Formula; Symmetry; Case; Functional; Remark; Result
In5Bi3S12; C2/m; V_Bi center, atomic position 4i: 0.45, 0, 0.29; r²SCAN with HSE06 band edges; further charges may be stable; no-phonon line energy for hole trapping by the defect in charge state 0 1.24 eV
MnAlSi; I4mm; interstitial H; r²SCAN with HSE06 band edges; -; "no-phonon line energy for hole trapping by the defect in charge state 0 1.44 eV; lattice relaxation energy for hole capture by the 0 charge state 0.11 eV; Eem (radiative h⁺ capture, initial charge 0) 1.33 eV; 300 K emission peak width (FWHM) for capture of a VBM hole by the 0 charge state 0.18 eV"
orthorhombic silver indium sulfide; -; Ni_In center; r²SCAN with HSE06 band edges; further charges may be stable; "no-phonon line energy for hole trapping by the defect in charge state -1 0.95 eV; lattice relaxation energy for hole capture by the -1 charge state 0.20 eV; average phonon energy ⟨ħω⟩ for hole trapping at a defect of charge -1 28 meV; lower bound on the Huang–Rhys factor S for hole capture in charge state -1 7.0; crossing-point barrier for nonradiative multiphonon hole capture by the center in charge state -1 0.72 eV; Eem (radiative h⁺ capture, initial charge -1) 0.75 eV"
KPO3 (potassium metaphosphate); P21/c; Cl_O center, on the 4e position, fractional coordinates 0.27, 0.55, 0.03; r²SCAN with HSE06 band edges; -; "no-phonon line energy for hole trapping by the defect in charge state -1 3.77 eV; lattice relaxation energy for hole capture by the -1 charge state 1.68 eV; average phonon energy ⟨ħω⟩ for hole trapping at a defect of charge -1 57 meV; crossing-point barrier for nonradiative multiphonon hole capture by the center in charge state -1 0.65 eV; Eem (radiative h⁺ capture, initial charge -1) 2.09 eV; 300 K emission peak width (FWHM) for capture of a VBM hole by the -1 charge state 0.81 eV"
K2GeF6; P-3m1; O on F's site; r²SCAN with HSE06 band edges; -; "no-phonon line energy for hole trapping by the defect in charge state -1 4.81 eV; lattice relaxation energy for hole capture by the -1 charge state 1.85 eV; average phonon energy ⟨ħω⟩ for hole trapping at a defect of charge -1 55 meV; lower bound on the Huang–Rhys factor S for hole capture in charge state -1 33.9; Eem (radiative h⁺ capture, initial charge -1) 2.95 eV"
HfO2; P42/nmc; Nb on Hf's site; HSE06; -; "no-phonon line energy for hole trapping by the defect in charge state 0 3.84 eV; lattice relaxation energy for hole capture by the 0 charge state 1.10 eV; average phonon energy ⟨ħω⟩ for hole trapping at a defect of charge 0 67 meV; lower bound on the Huang–Rhys factor S for hole capture in charge state 0 16.3; crossing-point barrier for nonradiative multiphonon hole capture by the center in charge state 0 1.71 eV; Eem (radiative h⁺ capture, initial charge 0) 2.74 eV"
beta-magnesium sulfate; -; H_i center; r²SCAN with HSE06 band edges; -; "no-phonon line energy for hole trapping by the defect in charge state -1 4.48 eV; lattice relaxation energy for hole capture by the -1 charge state 3.56 eV"
Al4CO4 (aluminum tetraoxycarbide); Cmc21; V_O center, 4a position with (x, y, z) = (0, 0.2, 0.84); r²SCAN with HSE06 band edges; -; "zero-phonon transition energy for electron capture by the q = +1 defect 2.92 eV; structural relaxation energy after a defect of charge +1 captures an electron 1.20 eV; average phonon energy ⟨ħω⟩ for electron trapping at a defect of charge +1 59 meV; HR factor S, lower limit (e⁻ capture, charge state +1) 20.3; configuration-coordinate crossing-point barrier for electron capture by the +1 charge state 0.62 eV; PL peak position for radiative electron capture by the +1 charge state 1.72 eV"
WSc2O6; P42/mnm; V_O center, Wyckoff 4f, x = 0.29, y = 0.29, z = 0; r²SCAN with HSE06 band edges; further charges may be stable; "no-phonon line energy for hole trapping by the defect in charge state +1 3.03 eV; lattice relaxation energy for hole capture by the +1 charge state 0.84 eV; average phonon energy ⟨ħω⟩ for hole trapping at a defect of charge +1 90 meV; lower bound on the Huang–Rhys factor S for hole capture in charge state +1 9.3; crossing-point barrier for nonradiative multiphonon hole capture by the center in charge state +1 1.44 eV; Eem (radiative h⁺ capture, initial charge +1) 2.19 eV"
beta-hafnium molybdate; -; Mo_Hf center; r²SCAN with HSE06 band edges; further charges may be stable; "no-phonon line energy for hole trapping by the defect in charge state +1 2.40 eV; lattice relaxation energy for hole capture by the +1 charge state 0.70 eV; average phonon energy ⟨ħω⟩ for hole trapping at a defect of charge +1 82 meV; lower bound on the Huang–Rhys factor S for hole capture in charge state +1 8.5; crossing-point barrier for nonradiative multiphonon hole capture by the center in charge state +1 1.04 eV; Eem (radiative h⁺ capture, initial charge +1) 1.70 eV"
SrSnO3 (strontium stannate); Imma; O_i center; r²SCAN with HSE06 band edges; "further charges may be stable; The perfect crystal gains by a distortion that a defect or a carrier set off in another calculation, so it is probably unstable at 0 K, and these numbers are for the undistorted form"; "zero-phonon transition energy for electron capture by the q = +1 defect 2.43 eV; structural relaxation energy after a defect of charge +1 captures an electron 0.83 eV; average phonon energy ⟨ħω⟩ for electron trapping at a defect of charge +1 70 meV; configuration-coordinate crossing-point barrier for electron capture by the +1 charge state 0.77 eV; PL peak position for radiative electron capture by the +1 charge state 1.60 eV; luminescence band width at room temperature for capture of an electron by the defect with charge +1 0.61 eV"
BeSiAsP; Cc; O_P center; r²SCAN with HSE06 band edges; -; "no-phonon line energy for hole trapping by the defect in charge state 0 1.04 eV; crossing-point barrier for nonradiative multiphonon hole capture by the center in charge state 0 0.01 eV"